First-principles data

In3BiTe2 [I4/mmm] was studied in LAK, where its unit-cell volume equals 398.9 Å³, its number of formula units Z equals 2 and its volume per atom equals 33.24 Å³.
Ga4AlAs4N [P1] was studied in PBEsol, where its volume of the unit cell equals 197.1 Å³ and its number of atoms in the cell equals 10.
Within PBEsol, CaCu2GaGe [I4mm] is found to have a cell volume V (Z = 2) of 170.8 Å³ and a volume per atom of 17.08 Å³.
Within r2SCAN, W5Mo3 [P4/mmm] is found to have a unit cell volume of 126.4 Å³ and a number of formula units Z of 1.
Within r2SCAN+rVV10, Eu3Bi2S4F4 [I4/mmm] is found to have a volume of the unit cell of 523.9 Å³, a number of formula units Z of 2 and a volume per atom of 20.15 Å³.
Within r2SCAN+rVV10, PtGaSe3 [P3m1] is found to have a unit cell volume (Z = 2) of 229.3 Å³ and a volume per atom of 22.93 Å³.
Ba3GeO4 [Pmn2_1] was studied in r2SCANh, where its unit cell volume equals 325.0 Å³ and its number of atoms in the cell equals 16.
Within rigid-ion Morse (force field), Sn4SiGe3O16 [Pmm2] is found to have a unit cell volume of 253.6 Å³ and a number of formula units Z of 1.
Within PET-OMat-S (machine-learned potential), Ru2PdAl2 [Fmm2] is found to have a cell volume V (20 atoms) of 279.9 Å³.
Within r2SCAN+rVV10, Cs2(NO2)(NO3) [Ima2] is found to have a unit cell volume of 662.8 Å³ and a number of atoms in the cell of 36.
chalcopyrite silver indium selenide [I-42d] was studied in PBEsol+D3(BJ)-ATM, where its conventional cell volume equals 424.2 Å³ and its number of atoms in the cell equals 16.
ordered Mg0.5Cd0.5Te [P-4m2] was studied in r2SCAN+rVV10, where its cell volume equals 136.0 Å³, its number of atoms in the cell equals 4 and its volume per atom equals 33.99 Å³.
Within PBEsol, BaSrZr2O6 [Pmm2] (remark: doubtful: the cell's symmetry or starting geometry may have kept it from a lower structure) is found to have a unit cell volume of 143.3 Å³ and a number of formula units Z of 1.
Within rMS-RPBEl, AgLaF4 [P4/mmm] is found to have a volume of the unit cell (6 atoms) of 101.7 Å³.
Mg6ZnGa [Pm-3] was studied in r2SCAN, where its volume of the unit cell equals 160.7 Å³ and its number of atoms in the cell equals 8.
rock salt lanthanum monotelluride [Fm-3m] was studied in PBEsol, where its conventional cell volume (8 atoms) equals 261.1 Å³ and its volume per atom equals 32.64 Å³.